Calculated properties

Within r2SCAN meta-GGA, SbO2F (space group Cc) (remark: signs depend on the cell's orientation) is found to have a linear EO (Pockels) coefficient r31 of -1.94 pm/V, a linear EO (Pockels) coefficient r11 of -1.90 pm/V, a linear EO (Pockels) coefficient r33 of -1.73 pm/V, a linear EO (Pockels) coefficient r53 of -0.98 pm/V, a linear EO (Pockels) coefficient r21 of -0.92 pm/V and a linear EO (Pockels) coefficient r62 of 0.52 pm/V.

Within r2SCAN meta-GGA, Hf3O5 (space group P21) (remark: the magnetic order is undecided) is found to have a magnetic moment of 0.0 μ_B/atom.